compound	symmetry	theory	energy of mixing from SiO2 and GeO2 in the I-42d structure [meV/atom]
GeO4Si	No. 82	RPA@r²SCAN	21.01